When KSc<sub>3</sub>In<sub>2</sub>Se<sub>6</sub> [C2/m] is calculated with r2SCAN+rVV10, the total magnetization per formula unit is 0.00 Bohr magnetons.

We ran DFT-r2SCAN on CeIrCd<sub>2</sub> [Cmcm] (remark: the magnetic order is undecided) and found that its total magnetization per formula unit is 0.00 Bohr magnetons.